According to r2SCAN+rVV10, SiH4Te in Amm2 has a unit-cell volume (12 atoms) of 220.0 Å³.

At the r2SCAN level, ScSe (scandium selenide) in P6_3/mmc shows a unit cell volume of 163.2 Å³, a number of formula units Z of 4 and a volume per atom of 20.40 Å³.

At the r2SCAN+rVV10 level, NdBN3H3 in P6_3/m shows a cell volume V (Z = 2) of 170.2 Å³.

At the HSE06 level, BiAs3O6 in P-1 shows a unit-cell volume of 369.8 Å³, a number of atoms in the cell of 20 and a volume per atom of 18.49 Å³.

At the rMS-RPBEl level, intermetallic Ba2SrMg in F-43m shows a conventional cell volume of 792.5 Å³ and a number of atoms in the cell of 16.

According to PBE, MnO2 (manganese oxide) in C2/m has a cell volume of 284.1 Å³ and a number of atoms in the cell of 30.

According to r2SCAN+rVV10, CuPS3 in P4_2/mnm has a volume of the conventional unit cell (Z = 4) of 407.2 Å³.

According to PBEsol, L12 ScAl3 has a unit cell volume of 67.56 Å³ and a number of formula units Z of 1.

At the MACE-MPA-0 (machine-learned potential) level, intermetallic RhPt2Cu8 in C2/m shows a conventional cell volume (22 atoms) of 285.1 Å³.

At the PBEsol level, V2CO in I4_1/amd shows a unit cell volume (16 atoms) of 143.2 Å³.

According to r2SCAN, Sc5O2 (scandium oxide) in C2/m has a unit cell volume of 238.0 Å³ and a number of formula units Z of 2.

At the r2SCAN+rVV10 level, Zn3In2Te6 (zinc indium telluride) in R3 shows a cell volume V (hexagonal axes) of 1040 Å³ and a number of atoms in the cell of 33.

At the HSE06+D3(BJ) level, SnSe2 (tin selenide) in P-4m2 shows a cell volume (3 atoms) of 85.80 Å³.

At the rVV10 level, WHfS4 (tungsten hafnium sulfide) in P-6m2 shows a unit cell volume of 122.6 Å³ and a number of formula units Z of 1.

According to r2SCAN, NiMn2NbO6 in P1 has a cell volume (Z = 1) of 108.3 Å³.

According to r2SCAN, Y3GeSe2 in C2/m has a volume of the unit cell (12 atoms) of 295.4 Å³.

According to PBEsol, Sn6STe5 in P-3m1 has a unit-cell volume of 356.2 Å³ and a number of atoms in the cell of 12.

According to PBEsol, intermetallic RhIr4 in I4/m has a unit-cell volume (Z = 2) of 139.3 Å³.

At the HSE06 level, NaSr2AsO4 in Pmn21 shows a unit cell volume of 251.8 Å³ and a number of formula units Z of 2.

At the r2SCAN level, La2H2Se in P-3m1 shows a unit cell volume (5 atoms) of 102.7 Å³ and a volume per atom of 20.54 Å³.

According to HSE06, NaSr2Ca2B3N6 in Fmmm has a unit cell volume (Z = 4) of 800.7 Å³.

At the HSE06 level, MgVO2 (magnesium vanadium oxide) in R-3m shows a volume of the unit cell (hexagonal axes, Z = 3) of 114.8 Å³ and a volume per atom of 9.570 Å³.

According to r2SCAN+rVV10, vacancy-ordered double perovskite Rb2ZrCl6 has a unit cell volume of 1012 Å³ and a number of formula units Z of 4.

According to MACE-MPA-0 (machine-learned potential), Mg2PtS4 (magnesium platinum sulfide) in Imma has a cell volume of 578.3 Å³ and a number of atoms in the cell of 28.